When Ta2Se3 (C2/m, no. 12) is calculated with r²SCAN+rVV10, the energy above hull is 18 meV/atom, the cohesive energy is 5.82 eV/atom, the states at Fermi level is 0.16 per eV per atom, the unenhanced Sommerfeld coefficient is 1.85 mJ/(mol K²), the density is 8.95 g/cm³ and the formation energy with spin-orbit coupling is -0.859 eV/atom. In experiments on Ta2Se3 (Mo2S3 type, P21/m), the density is 10.04 g/cm³ (X-ray density, X-ray diffraction).
We ran r2SCAN on Pd12TaLa3 (P4/mmm, no. 123) and found that its energy above hull is 15 meV/atom, its cohesive energy is 5.03 eV/atom, its states at Fermi level is 0.15 per eV per atom, its unenhanced Sommerfeld coefficient is 5.8 mJ/(mol K²), its density is 11.01 g/cm³ and its formation energy with spin-orbit coupling is -0.718 eV/atom.
We ran r2SCAN on CrBa2N3 (Cmcm, no. 63) and found that its energy above hull is 97 meV/atom, its cohesive energy is 4.60 eV/atom, its states at Fermi level is 0.31 per eV per atom, its unenhanced Sommerfeld coefficient is 4.44 mJ/(mol K²) and its density is 5.49 g/cm³.
We ran r2SCAN on SnCoSb (Pmn21, no. 31) and found that its energy above hull is 100 meV/atom, its cohesive energy is 3.47 eV/atom, its states at Fermi level is 0.46 per eV per atom, its unenhanced Sommerfeld coefficient is 3.21 mJ/(mol K²), its density is 8.23 g/cm³ and its formation energy with spin-orbit coupling is 0.038 eV/atom.
When Ni2AsP (P21/c) is calculated with r2SCAN, the energy above hull is 51 meV/atom, the cohesive energy is 4.26 eV/atom, the states at Fermi level is 0.36 per eV per atom, the unenhanced Sommerfeld coefficient is 3.44 mJ/(mol K²) and the density is 6.93 g/cm³.
When GaSc4YN6 (P-3m1, no. 164) is calculated with r2SCAN, the lowest optical phonon at the zone centre (negative if imaginary) is 51.20 cm⁻¹, the mean linear thermal expansion coefficient at 300 K is 9.222 10⁻⁶/K, the mean Grüneisen parameter at 300 K is 2.036, the heat capacity at constant pressure at 300 K is 237.5 J/(mol K) and the entropy at 298.15 K is 220.4 J/(mol K).
When Ir8Y3Ca (R3m, no. 160) is calculated with r2SCAN, the energy above hull is 0.0 meV/atom, the cohesive energy is 6.75 eV/atom, the states at Fermi level is 0.74 per eV per atom, the unenhanced Sommerfeld coefficient is 20.8 mJ/(mol K²), the density is 14.31 g/cm³ and the formation energy with spin-orbit coupling is -0.802 eV/atom.
We ran r2SCAN on B2 RhHo and found that its energy above hull is 0.0 meV/atom, its states at Fermi level is 0.41 per eV per atom, its unenhanced Sommerfeld coefficient is 1.94 mJ/(mol K²) and its density is 11.51 g/cm³.
We ran PBEsol+DMFT on PdSeI2 (P21/m, no. 11) and found that its electronic heat capacity coefficient γ is 1.244 mJ/(mol K²).
We ran PBEsol+DMFT on NiTaSi (F-43m, no. 216) and found that its electronic heat capacity coefficient γ is 5.133 mJ/(mol K²).
When SrCrTeO6 (P-31c) is calculated with r2SCAN, the isochoric heat capacity (50 K) is 27.9 J/(mol K), the isochoric heat capacity (100 K) is 66.6 J/(mol K), the isochoric heat capacity (200 K) is 127.8 J/(mol K), the isochoric heat capacity (298 K) is 164.7 J/(mol K), the isochoric heat capacity (600 K) is 205.2 J/(mol K) and the isochoric heat capacity (1000 K) is 216.9 J/(mol K).
We ran r²SCAN+rVV10 on Ge21Sb13Te66 glass (at.%) (remark: a learned potential made the glass) and found that its vibrational entropy at 300 K is 5.85 k_B per atom and its zero-point energy is 18.8 meV/atom.
When AlGa4Co5 (P4/mmm, no. 123) is calculated with r2SCAN, the energy above hull is 0.0 meV/atom, the cohesive energy is 4.12 eV/atom, the states at Fermi level is 0.31 per eV per atom, the unenhanced Sommerfeld coefficient is 7.2 mJ/(mol K²) and the density is 8.61 g/cm³.
When W50Ta5Si8B37 glass (at.%) is calculated with r2SCAN (remark: a learned potential made the glass), the vibrational entropy at 300 K is 2.98 k_B per atom and the zero-point energy is 58.0 meV/atom.
When NbHfO4 (I-4m2, no. 119) (pressurized to 16 GPa) is calculated with PBEsol+DMFT, the electronic heat capacity coefficient γ is 14.886 mJ/(mol K²).
We ran r2SCAN on Cu2ScSe3 (C2/m) and found that its energy above hull is 48 meV/atom, its cohesive energy is 4.12 eV/atom, its states at Fermi level is 0.50 per eV per atom, its unenhanced Sommerfeld coefficient is 7.02 mJ/(mol K²) and its density is 5.40 g/cm³.
We ran r²SCAN+rVV10 on ZrRb3Sb2Te6 (C2/m, no. 12) and found that its energy above hull is 46 meV/atom, its cohesive energy is 3.21 eV/atom, its states at Fermi level is 0.23 per eV per atom, its unenhanced Sommerfeld coefficient is 6.6 mJ/(mol K²), its density is 5.22 g/cm³ and its formation energy with spin-orbit coupling is -0.777 eV/atom.
We ran r2SCAN on ZnSeO3 (Pnma, no. 62) and found that its vibrational entropy (50 K) is 7.5 J/(mol K), its vibrational entropy (100 K) is 28.5 J/(mol K), its vibrational entropy (200 K) is 72.0 J/(mol K), its vibrational entropy (298 K) is 107.5 J/(mol K), its vibrational entropy (600 K) is 183.0 J/(mol K) and its vibrational entropy (1000 K) is 244.0 J/(mol K). In the lab, ZnSeO3 (phase not stated) shows a standard entropy of 23.5 cal/(mol K) (298 K).
We ran PBEsol+DMFT on Nb2C (Pnnm) and found that its electronic heat capacity coefficient γ is 3.450 mJ/(mol K²). In experiments on NbC0.5 (alloy, orthorhombic), the Sommerfeld coefficient is 0.839 mJ/(mol K²).
When Sc5ON4 (Immm) is calculated with r2SCAN, the energy above hull is 4 meV/atom, the cohesive energy is 6.67 eV/atom, the states at Fermi level is 0.14 per eV per atom, the unenhanced Sommerfeld coefficient is 3.4 mJ/(mol K²) and the density is 4.37 g/cm³.
When amorphous Fe69B31 is calculated with r2SCAN (remark: a learned potential made the glass), the vibrational entropy at 300 K is 2.67 k_B per atom and the zero-point energy is 56.4 meV/atom.
When Hf4CoGa (P4/mcc) is calculated with r2SCAN, the energy above hull is 51 meV/atom, the cohesive energy is 5.82 eV/atom, the states at Fermi level is 1.17 per eV per atom, the unenhanced Sommerfeld coefficient is 16.56 mJ/(mol K²), the density is 12.4 g/cm³ and the formation energy with spin-orbit coupling is -0.327 eV/atom.
When Mg15Y (P-6m2, no. 187) is calculated with r2SCAN, the energy above hull is 25 meV/atom, the cohesive energy is 1.86 eV/atom, the states at Fermi level is 0.44 per eV per atom, the unenhanced Sommerfeld coefficient is 16.8 mJ/(mol K²) and the density is 2.01 g/cm³.
When Ti5NiSb3 (P63/mcm) is calculated with r²SCAN+DMFT at 600 K with a fixed double counting, the magnetic ions' share of the states at the poorer edge of the gap by DMFT, taken as 0 if there is no gap or a wide band sets it is 0.00 % and the electronic heat capacity coefficient by DMFT is 18.99 mJ/(mol K²).
We ran r2SCAN on PtMgAsO6 (P-31c, no. 163) and found that its energy above hull is 63 meV/atom, its cohesive energy is 4.43 eV/atom, its states at Fermi level is 0.36 per eV per atom, its unenhanced Sommerfeld coefficient is 7.56 mJ/(mol K²), its density is 6.86 g/cm³ and its formation energy with spin-orbit coupling is -1.410 eV/atom.
When Nb2Lu2O7 (Fd-3m, no. 227) is calculated with PBEsol+DMFT, the electronic heat capacity coefficient γ is 8.18 mJ/(mol K²).
We ran r2SCAN on Sr2Pd (Fm-3m) and found that its lowest optical phonon at the zone centre (negative if imaginary) is 98.91 cm⁻¹, its heat capacity at constant pressure at 300 K is 75.33 J/(mol K) and its entropy at 298.15 K is 145.41 J/(mol K).
We ran r2SCAN on In4ZnSr5 (P4/mmm, no. 123) and found that its energy above hull is 34 meV/atom, its cohesive energy is 2.47 eV/atom, its states at Fermi level is 0.56 per eV per atom, its unenhanced Sommerfeld coefficient is 13.1 mJ/(mol K²) and its density is 4.90 g/cm³.
When PtNi14Mn (Amm2, no. 38) is calculated with r2SCAN, the energy above hull is 53 meV/atom, the cohesive energy is 4.67 eV/atom, the states at Fermi level is 1.01 per eV per atom, the unenhanced Sommerfeld coefficient is 38.1 mJ/(mol K²), the density is 10.02 g/cm³ and the formation energy with spin-orbit coupling is -0.042 eV/atom.
When Ag2Ca2Ba (P21/m, no. 11) is calculated with r2SCAN, the energy above hull is 51 meV/atom, the cohesive energy is 2.59 eV/atom, the states at Fermi level is 0.70 per eV per atom, the unenhanced Sommerfeld coefficient is 8.30 mJ/(mol K²) and the density is 4.24 g/cm³.
We ran r²SCAN+rVV10 on Bi3PtPd4Ba2 (P-4m2, no. 115) and found that its energy above hull is 78 meV/atom, its cohesive energy is 4.19 eV/atom, its states at Fermi level is 0.57 per eV per atom, its unenhanced Sommerfeld coefficient is 13.4 mJ/(mol K²), its density is 10.3 g/cm³ and its formation energy with spin-orbit coupling is -0.549 eV/atom.
When ZnPd8 (I4/mmm, no. 139) is calculated with r2SCAN, the energy above hull is 0.0 meV/atom, the cohesive energy is 3.97 eV/atom, the states at Fermi level is 1.39 per eV per atom, the unenhanced Sommerfeld coefficient is 29.61 mJ/(mol K²) and the density is 11.49 g/cm³.